Simulation summary

Q: What does r²SCAN give for monoclinic ordered Cd0.5Zn0.5Te [Cm] (remark: signs depend on the cell's orientation)?
A: The SHG coefficient d31 is -39.4 pm/V, the SHG coefficient d11 is -28.2 pm/V, the SHG coefficient d33 is 23.7 pm/V, the SHG coefficient d12 is 22.8 pm/V, the SHG coefficient d32 is 12.1 pm/V and the SHG coefficient d13 is -5.13 pm/V.